Calculated properties

Within DFT (r2SCAN), ZrPd6Pt2 (P42/mnm) is found to have a convex hull distance ΔE_hull of 0.0 meV atom⁻¹, an E_coh of 5.11 eV/atom, a N(E_F) of 0.97 per eV per atom, a band-structure Sommerfeld coefficient γ_band of 20.70 mJ/(mol K²), a D_calc of 13.33 g/cm³ and a formation energy E_f calculated with spin–orbit coupling (SOC) of -0.473 eV/atom.